Computed values

1. AgLaPdSr (space group Amm2): SevenNet-l3i5 (machine-learned potential) unit cell volume (Z = 2) 230.5 Å³
2. K2NbO6Ta (space group Fm-3m): MACE-MPA-0+D3(BJ) (machine-learned potential) conventional cell volume 519.9 Å³, number of formula units Z 4
3. Cu2FeNi (space group P4mm): r2SCAN meta-GGA unit-cell volume 45.40 Å³, number of atoms in the cell 4
4. MoScV4 (space group F-43m): r2SCAN meta-GGA volume of the unit cell (Z = 4) 362.4 Å³
5. C4H6N4O3Se2 (space group P-1): r²SCAN+D3(BJ) conventional cell volume (38 atoms) 421.2 Å³, volume per atom 11.08 Å³
6. perovskite KCoF3 (space group Pm-3m): revPBE cell volume 73.05 Å³, number of formula units Z 1
7. Au2Cs3I (space group Cmmm): r2SCAN meta-GGA volume of the unit cell (12 atoms) 514.1 Å³
8. Ti2Sn3O10 (space group Cmm2): r2SCAN meta-GGA unit cell volume 685.2 Å³, number of atoms in the cell 60, volume per atom 11.42 Å³